{"compound": "Ba₅Ga₅Sn", "space_group": "P-6m2", "method": "r2SCAN", "N_5d(EF) of Ba in states/(eV·Ba atom)": 0.42, "N_4s(EF) of Ga in states/(eV·Ga atom)": 0.019, "N_4p(EF) of Ga in states/(eV·Ga atom)": 0.44, "N_5s(EF) of Sn in states/(eV·Sn atom)": 0.006, "N_5p(EF) of Sn in states/(eV·Sn atom)": 0.27}
{"compound": "YCuSnSe₃", "space_group": "P2₁/m", "method": "r2SCAN", "number of 4p electrons per selenium atom in filled states": 4.7, "centroid of the occupied Se 4p PDOS (E_VBM = 0) [eV]": -2.79}
{"compound": "silicon", "system": "Zn substitutional", "method": "r2SCAN with HSE06 band edges", "remark": "further charges may be stable", "transition level ε(-1/0) measured from the VBM [eV]": 0.45, "transition level ε(-1/0) measured down from the CBM [eV]": 0.70, "transition level ε(-2/-1) measured from the VBM [eV]": 0.66, "transition level ε(-2/-1) measured down from the CBM [eV]": 0.49, "experiment": "Si (Fd-3m): defect level above the valence band = 0.55 eV (for Zn, 300 K, acceptor), defect level below the conduction band = 0.55 eV (for Zn, acceptor), defect level above the valence band = 0.55 eV (for Zn, double acceptor, second ionization), defect level below the conduction band = 0.55 eV (for Zn, double acceptor)"}
{"compound": "CdLa₂SiO₆", "space_group": "R-3", "method": "GW (G0W0@PBEsol)", "calculated lowest direct bandgap [eV]": 5.983}
{"compound": "Ba2TiSe4", "space_group": "P21/m", "method": "r2SCAN+rVV10", "shortest Ti–Se distance [angstrom]": 2.36, "shortest Ba–Se distance [angstrom]": 3.26}
{"compound": "Rb₂NbSeBr₃Cl₂", "space_group": "Fmm2", "method": "PBEsol", "remark": "doubtful", "reciprocal of the direction-averaged inverse hole effective mass [m_0]": 1.168}
{"compound": "Sr₅Ga₅Sn", "space_group": "P-6m2", "method": "vdW-DF", "calculated energy band gap [eV]": 0.0}
{"compound": "CaTi₂O₂(PO₄)₂", "space_group": "Fdd2", "method": "r2SCAN", "me* along c [m_0]": 3.0, "me*[100] [m_0]": 3.8, "me* along b [m_0]": 4.2}
{"compound": "CaVZnF₆", "space_group": "P312", "system": "keeping the SrVZnF₆ lattice", "method": "MACE-MPA-0+D3(BJ) (machine-learned potential)", "wavenumber of the lowest-lying optical phonon at the Brillouin zone centre (negative if imaginary) [1/cm]": 124.5}
{"compound": "Hg2Zn3Se4Te", "space_group": "R3m", "method": "Hartree-Fock", "volume per atom [Å³/atom]": 29}
{"compound": "HfRhP", "space_group": "F-43m", "method": "RPA@r2SCAN", "E_f [eV per atom]": -1.0}
{"compound": "epsilon-Cu₃Sn", "space_group": "Cmcm", "system": "dilute Ge impurity", "method": "r2SCAN", "remark": "it replaces Sn", "solution energy at the solubility limit [eV]": 0.09, "volume change [Å³ per solute atom]": -6.4}
{"compound": "TlYCu2F8", "space_group": "I422", "method": "r2SCAN", "magnitude of the Cu spin magnetic moment with spin-orbit coupling [Bohr magnetons]": 0.76}
{"compound": "LaAu3In4", "space_group": "P4/mmm", "method": "r2SCAN", "number of 5s electrons per indium atom in filled states": 1.2, "occupied In 5s band center relative to the Fermi level [eV]": -5.77, "number of 5p electrons per indium atom in filled states": 2.1, "occupied In 5p band center relative to the Fermi level [eV]": -3.43}
{"compound": "Li₂HfN₂", "space_group": "P6₃/mmc", "system": "neutral N monovacancy, N-rich limit", "method": "PBEsol", "defect formation energy [eV]": 2.7}
{"compound": "Mn₄Co₃Rh", "space_group": "I4/mmm", "method": "r2SCAN", "number of 3d electrons per manganese atom in filled states": 5.7, "occupied Mn 3d band center relative to the Fermi level [eV]": -2.18, "number of 3d electrons per cobalt atom in filled states": 7.9, "occupied Co 3d band center relative to the Fermi level [eV]": -1.73, "number of 4d electrons per rhodium atom in filled states": 8.3, "occupied Rh 4d band center relative to the Fermi level [eV]": -3.03}